- trigonal RbScMgBr₆ (P312): TM cell volume (Z = 1) 309.1 Å³
- orthorhombic Co₂NiGe (Cmcm): DFT (r2SCAN) cell volume 181.3 Å³, number of atoms in the cell 16
- orthorhombic TlAlO₂ (Pna2₁): DFT (r2SCAN) cell volume (16 atoms) 241.6 Å³
- orthorhombic ordered In₀.₅Ga₀.₅N (Pmc2₁): DFT (PBEsol) cell volume 212.6 Å³, number of atoms in the cell 16
- tetragonal Mn₇Cr (I4/mmm): DFT (r2SCAN) (remark: doubtful) cell volume (16 atoms) 206.4 Å³, volume per atom 12.90 Å³
- monoclinic PdPtTe₄ (C2/m): DFT (PBE) cell volume 306.0 Å³, number of formula units Z 2
- trigonal HfW₃Se₇Te (P3m1): HSE06+D3(BJ) cell volume (12 atoms) 245.4 Å³
- tetragonal Ba₂PTaO₆ (P4/mmm): DFT (r2SCAN) cell volume (Z = 1) 136.4 Å³, volume per atom 13.64 Å³